Computed values

## cubic BaCaSn4 (space group F-43m)
HSE06 results
calculated energy gap including spin-orbit interaction: 0.00 eV

## orthorhombic Ti3NiIr2Zn2Al (space group Amm2)
r2SCAN results
calculated energy gap including spin-orbit interaction: 0.00 eV

## rhombohedral Ca3Te2 (space group R-3m)
HSE06 results
calculated energy gap including spin-orbit interaction: 0.00 eV

## Rh8GeSb2 (space group Immm)
HSE06 results
calculated energy gap including spin-orbit interaction: 0.00 eV

## orthorhombic Sr2CuSn6 (space group Amm2)
r2SCAN results
calculated energy gap including spin-orbit interaction: 0.00 eV

## BeS0.108Se0.892 (space group F-43m), random alloy
HSE06 results
calculated energy gap including spin-orbit interaction: 3.38 eV
calculated band-gap bowing: 0.43 eV

## cubic Cs2NaYbI6 (space group Fm-3m)
r2SCAN+rVV10 results
calculated energy gap including spin-orbit interaction: 0.00 eV

## AgIn(Se1−xSx)2 (x = 0.104) (space group I-42d), random mixed crystal
HSE06 results
calculated energy gap including spin-orbit interaction: 0.96 eV
calculated band-gap bowing: 0.01 eV

## Al0.75B0.25N (space group P63mc), random alloy
HSE06 results
calculated energy gap including spin-orbit interaction: 4.90 eV

## cubic Cu6GeMoS8 (space group F-43m)
HSE06 results
calculated energy gap including spin-orbit interaction: 0.63 eV

## monoclinic RbNiPuSe3 (space group P2_1/m)
r2SCAN+rVV10 results
calculated energy gap including spin-orbit interaction: 0.00 eV

## half-Heusler MnIrSb
r2SCAN results
calculated energy gap including spin-orbit interaction: 0.00 eV